First-principles data

We ran SevenNet-l3i5 (machine-learned potential) on LaNaOSe (space group P4/nmm) and found that its lowest q = 0 optical phonon frequency ν_opt (minus sign if imaginary) is 52.76 cm^-1. When tetragonal VRu4Si3 (space group P4/mmm) is calculated with r2SCAN, the main component V_zz of the EFG tensor at V is -6.98 ×10²¹ V/m², the EFG asymmetry (V) is 0.00, the V NQCC (absolute value) is 8.78 MHz, the highest zero-field quadrupole resonance frequency of the V nuclei is 1.88 MHz, the main component V_zz of the EFG tensor at Ru is 0.29 ×10²¹ V/m² and the EFG asymmetry (Ru) is 0.62. When NaBa3TaS6 (space group R-3c) is calculated with r2SCAN+rVV10, the electron effective mass is 0.96 mₑ. We ran r2SCAN on a neutral Zn vacancy defect in tetragonal BaY2Zn3 (space group P4/mmm) (Wyck. 2h, x/a = 0.5, y/b = 0.5, z/c = 0.21, Zn-rich chemical potentials) and found that its defect formation energy (no ionic relaxation) is 0.97 eV.